Calculated properties

HSE06 + SOC run on CaCuScTe2Se in Cmcm, holes finished: peak τ-scaled power factor σS²/τ at 300 K under the constraint abs(S) ≥ 100 μV K⁻¹ = 3.8 ×10¹⁰ W/(m K² s)
r2SCAN + SOC run on RbBe2F5 in C2, negative charge carriers (e⁻) finished: peak thermoelectric power factor per relaxation time at 300 K = 3.2 ×10¹⁰ W/(m K² s), peak thermoelectric power factor per relaxation time at 600 K = 9.0 ×10¹⁰ W/(m K² s), peak thermoelectric power factor per relaxation time at 900 K = 16 ×10¹⁰ W/(m K² s)
r2SCAN + SOC run on ZnSnAs2 in P-4m2, hole carriers (remark: The undoped crystal's own electrons and holes change the coefficient by 10 μV/K or more up to 10¹⁸ per cm³ at 300 K, up to 10¹⁹ at 600 K and up to 10²⁰ at 900 K, and the second set's often at heavier doping and lower temperature too. Those values, of which some even have their sign reversed, hang on the gap, and on giving electrons and holes the same relaxation time. r2SCAN usually makes a gap too narrow. HSE06 gives these bands a gap of 0.42 eV) finished: peak thermoelectric power factor per relaxation time at 300 K = 8.1 ×10¹⁰ W/(m K² s), peak thermoelectric power factor per relaxation time at 600 K = 29 ×10¹⁰ W/(m K² s), peak thermoelectric power factor per relaxation time at 900 K = 58 ×10¹⁰ W/(m K² s)
r2SCAN + SOC run on Sr5(AsO4)3F apatite, negative charge carriers (e⁻) finished: peak thermoelectric power factor per relaxation time at 300 K = 2.8 ×10¹⁰ W/(m K² s), peak thermoelectric power factor per relaxation time at 600 K = 7.7 ×10¹⁰ W/(m K² s), peak thermoelectric power factor per relaxation time at 900 K = 14 ×10¹⁰ W/(m K² s)
r2SCAN + SOC run on Pb2TiO4 in Pnma, negative charge carriers (e⁻) finished: peak thermoelectric power factor per relaxation time at 300 K = 8.0 ×10¹⁰ W/(m K² s), peak thermoelectric power factor per relaxation time at 600 K = 16 ×10¹⁰ W/(m K² s), peak thermoelectric power factor per relaxation time at 900 K = 21 ×10¹⁰ W/(m K² s)
HSE06 + SOC run on alpha-AlF3 in R-3c, holes (remark: The holes are so heavy that they may hop rather than move in bands, which the calculation assumes) finished: peak thermoelectric power factor per relaxation time at 300 K = 27 ×10¹⁰ W/(m K² s), peak thermoelectric power factor per relaxation time at 600 K = 43 ×10¹⁰ W/(m K² s), peak thermoelectric power factor per relaxation time at 900 K = 47 ×10¹⁰ W/(m K² s)
r2SCAN + SOC run on TbAgSe2 in I4_1md, negative charge carriers (e⁻) (remark: The undoped crystal's own electrons and holes change the coefficient by 10 μV/K or more up to 10¹⁸ per cm³ at 900 K, and the second set's often at heavier doping and lower temperature too. Those values hang on the gap, and on giving electrons and holes the same relaxation time. r2SCAN usually makes a gap too narrow. In the DFT code and without spin-orbit coupling, HSE06 gives these bands a gap of 1.43 eV) finished: peak thermoelectric power factor per relaxation time at 300 K = 9.9 ×10¹⁰ W/(m K² s), peak thermoelectric power factor per relaxation time at 600 K = 31 ×10¹⁰ W/(m K² s), peak thermoelectric power factor per relaxation time at 900 K = 56 ×10¹⁰ W/(m K² s)
r2SCAN + SOC run on Sr3Al2As4 in C2/c, hole carriers finished: peak thermoelectric power factor per relaxation time at 300 K = 3.4 ×10¹⁰ W/(m K² s), peak thermoelectric power factor per relaxation time at 600 K = 8.7 ×10¹⁰ W/(m K² s), peak thermoelectric power factor per relaxation time at 900 K = 14 ×10¹⁰ W/(m K² s)
HSE06 + SOC run on ordered Cs0.5Li0.5F in C2/c, hole carriers (remark: The holes are so heavy that they may hop rather than move in bands, which the calculation assumes) finished: peak thermoelectric power factor per relaxation time at 600 K = 15 ×10¹⁰ W/(m K² s)
HSE06 + SOC run on Ca2Zn2As3 in C2/m, hole carriers finished: peak thermoelectric power factor per relaxation time at 300 K = 8.9 ×10¹⁰ W/(m K² s), peak thermoelectric power factor per relaxation time at 600 K = 17 ×10¹⁰ W/(m K² s), peak thermoelectric power factor per relaxation time at 900 K = 24 ×10¹⁰ W/(m K² s)
HSE06 + SOC run on RbZn4P3 in P4/mmm, negative charge carriers (e⁻) finished: peak thermoelectric power factor per relaxation time at 300 K = 5.6 ×10¹⁰ W/(m K² s), peak thermoelectric power factor per relaxation time at 600 K = 11 ×10¹⁰ W/(m K² s), peak thermoelectric power factor per relaxation time at 900 K = 16 ×10¹⁰ W/(m K² s)
HSE06 + SOC run on BaAg2GeSeS3 in Cm, negative charge carriers (e⁻) finished: peak thermoelectric power factor per relaxation time at 300 K = 2.0 ×10¹⁰ W/(m K² s), peak thermoelectric power factor per relaxation time at 600 K = 6.1 ×10¹⁰ W/(m K² s), peak thermoelectric power factor per relaxation time at 900 K = 13 ×10¹⁰ W/(m K² s)
r2SCAN + SOC run on Na3P3O6N3H3·H2O in C2, electrons finished: peak thermoelectric power factor per relaxation time at 300 K = 3.0 ×10¹⁰ W/(m K² s), peak thermoelectric power factor per relaxation time at 600 K = 8.4 ×10¹⁰ W/(m K² s), peak thermoelectric power factor per relaxation time at 900 K = 15 ×10¹⁰ W/(m K² s)
r2SCAN + SOC run on AgH3C5O3S in P-1, hole carriers finished: peak thermoelectric power factor per relaxation time at 300 K = 8.6 ×10¹⁰ W/(m K² s), peak thermoelectric power factor per relaxation time at 600 K = 12 ×10¹⁰ W/(m K² s), peak thermoelectric power factor per relaxation time at 900 K = 12 ×10¹⁰ W/(m K² s)
HSE06 + SOC run on La2Hf2O5S2 in I4/mmm, hole carriers finished: peak τ-scaled power factor σS²/τ at 300 K under the constraint abs(S) ≥ 100 μV K⁻¹ = 5.1 ×10¹⁰ W/(m K² s)
r2SCAN + SOC run on BaAu2SiSe3S in P1, negative charge carriers (e⁻) finished: peak thermoelectric power factor per relaxation time at 300 K = 2.9 ×10¹⁰ W/(m K² s), peak thermoelectric power factor per relaxation time at 600 K = 10 ×10¹⁰ W/(m K² s), peak thermoelectric power factor per relaxation time at 900 K = 20 ×10¹⁰ W/(m K² s)